HSE06 predicts that NiO2 in #141 (remark: doubtful: it includes the strain energy of another functional's geometry) has an energy difference ΔE with respect to the P-3m1 phase of 300.6 meV per atom.
r2SCAN+U+rVV10 gives AuCrF7 in #2 a volume per atom of 13.6 Å^3/atom.
r2SCAN gives Ta5Al3 in C2/m a volume per atom of 16.9 Å^3/atom.
r2SCAN gives Zr2O(AsO4)2 in #64 a calculated minimum direct energy gap of 4.99 eV.
HSE06 gives Ba6Sn2N in #14 a calculated Eg of 0.42 eV.
r2SCAN+rVV10 predicts that LiPbSb in #129 has a mean atoms-in-molecules (AIM) charge on Li of 0.87 e, a mean atoms-in-molecules (AIM) charge on Pb of 0.34 e and a mean atoms-in-molecules (AIM) charge on Sb of -1.21 e.
r2SCAN predicts that Ba3PdIn3Sn2 in #189 has a formation energy from the elements of -0.63 eV per atom.
r2SCAN gives Ti2V4Fe3C3 in C2/c a plasma frequency ωp of 2.33 eV, an RMS Fermi velocity of 2.08 ×10⁵ m/s, a resistivity–mean free path product (ρλ) of 20.2 ×10⁻¹⁶ Ω m², a smallest principal plasma frequency of 1.99 eV, an ωp,max of 2.55 eV and a ρλ along the most favorable axis of 17.5 ×10⁻¹⁶ Ω m².
r2SCAN+U gives LiMoSb2O8 in #65 a volume per atom of 11.3 Å^3/atom.
HSE06 predicts that Mn2Pt2O7 in #227 has a calculated Eg (one spin channel) of 3.70 eV.
r2SCAN+rVV10 predicts that V2WSe6 in #12 has a shear modulus of elasticity of 25.3 GPa, a Young modulus of 62.4 GPa, a Poisson ratio (ν) of 0.23, a D_calc of 6.75 g cm⁻³, a bulk modulus B of 34.6 GPa and an elastic anisotropy (universal index) of 3.8.
r2SCAN gives Ag3AsS4 in #121 a D_calc of 4.81 g cm⁻³.
r2SCAN predicts that BaSrAg2Te2F2 in P4mm has an n-type DOS effective mass of 0.28 m0, a 300 K effective density of conduction-band states NC of 3.8e+18 cm^-3, an energy offset of the second conduction band from the first of 0.58 eV, a mh of 0.70 m0, a hole DOS effective mass of 2.8 m0 and an effective density of states at the valence band edge at 300 K of 1.2e+20 cm^-3.
r2SCAN gives Ca2Al3 in #43 a shear modulus of elasticity of 30.5 GPa, a Young modulus of 75.1 GPa, a Poisson ratio (ν) of 0.23, a D_calc of 2.19 g cm⁻³, a bulk modulus B of 46.6 GPa and an elastic anisotropy (universal index) of 0.71.
PBEsol gives Cu3Se2 in #155 (on the lattice of Pd3Se2) (remark: doubtful) a phonon-limited basal-plane resistivity at 300 K of 204.8 uOhm cm, a c-axis ρe-ph at 300 K of 223.7 uOhm cm, an electron-phonon coupling strength λ of 1.319 and a mean free path le of conduction electrons at 300 K of 1.010 nm.
r2SCAN+rVV10 gives SbTeSe glass (atomic ratio Sb:Te:Se = 23:39:38) (remark: a learned potential made the glass; this method failed its lab check; its conductivities tend to be low) an Allen-Feldman thermal conductivity at 100 K of 0.140 W/(m·K), an Allen-Feldman thermal conductivity at 150 K of 0.146 W/(m·K), an Allen-Feldman thermal conductivity at 200 K of 0.149 W/(m·K), an Allen-Feldman thermal conductivity at 250 K of 0.150 W/(m·K), an Allen-Feldman thermal conductivity at 400 K of 0.151 W/(m·K) and an Allen-Feldman thermal conductivity at 500 K of 0.151 W/(m·K).
r2SCAN + spin-orbit coupling gives LaC2IO6 in #15 a spin-orbit-induced spin splitting in the valence band of 0.00 meV, a linear spin-splitting coefficient for holes of 0.00 eV Å, a CB spin splitting of 0.00 meV and a k-linear conduction-band spin-splitting coefficient of 0.00 eV Å.
PBEsol predicts that inverse spinel CuFe2O4 in #74 has a calculated Eg of 0.00 eV.
r2SCAN predicts that CaCuSb in #194 has a magnitude of the Cu quadrupole coupling constant of 38.5 MHz, a frequency of the uppermost Cu NQR line of 19.3 MHz, a zz component of the Sb electric-field-gradient tensor in its principal axis system of -4.96 ×10²¹ V/m², an EFG asymmetry parameter η at the Sb site of 0.00, a magnitude of the Sb quadrupole coupling constant of 65.1 MHz and a frequency of the uppermost Sb NQR line of 19.5 MHz.
HSE06 gives a LuTaO4(001) slab in #88 (terminated by 2 O, with LuTa beneath, from the bulk band edges) a surface ionization energy of 8.74 eV.
r2SCAN+U+rVV10 predicts that NaFe2I8 in #12 has a largest magnetic moment from the spin density integrated over an atomic sphere of 3.80 μB.
HSE06 predicts that ordered Cs0.5Rb0.5N3 in #97 has a calculated Eg of 5.51 eV.
r2SCAN gives Mg2(PO4)Cl in #33 a largest electro-optic tensor element rij of 0.66 pm/V, a max. electro-optic FOM (n³r) of 2.85 pm/V and a maximum electro-optic figure of merit n³r/ε (ε along the field) of 0.40 pm/V.
r2SCAN gives Ca8N4S in #216 a wavenumber ν̃ of the most intense IR line of 326 1/cm, an integrated intensity of the strongest infrared absorption band of 8647 km/mol, a combined IR intensity of all vibrational modes of 12076 km/mol and an ωLO,max of 468 1/cm.
r2SCAN predicts that Sr6MgRu2O12 in #12 has a dE_g/dP of 1.4 meV/GPa, a calculated volumetric deformation potential of the energy gap of -0.18 eV, a volume dependence of the magnetic moment, ∂ln m/∂ln V of 0.34 and a bulk modulus B of 124 GPa.
r2SCAN predicts that Mn2Ir5SiB2 in #127 has a mean atoms-in-molecules (AIM) charge on Mn of 1.07 e, a mean atoms-in-molecules (AIM) charge on Ir of -0.72 e, a mean atoms-in-molecules (AIM) charge on Si of 1.18 e and a mean atoms-in-molecules (AIM) charge on B of 0.15 e.
rev-vdW-DF2 gives a sheet of ordered GeSe0.5Te0.5 in #160 (3 layers) a cleaving energy of 0.60 J/m^2.
HSE06 predicts that C4H16In2N2S7Sb2 in #15 has a calculated Eg of 3.66 eV.
r2SCAN+U gives LiCo2TeO6 in #1 a net magnetization of 0.10 μ_B/atom.
HSE06 gives Ag2MnSiS4 in #121 an ion-clamped dielectric constant of 5.39, an optical index n of 2.32, a birefringence Δn of 0.076, a reflectance in the transparent region below the gap of 0.158 and an electronic polarizability αe of 24.3 Å³ per formula unit.
r2SCAN predicts that V5Ru6Ge in #10 has a 46 component of the elastic stiffness tensor in Voigt notation of 9.4 GPa.
HSE06 gives KAgMgF4 in I4mm a calculated Eg of 4.65 eV.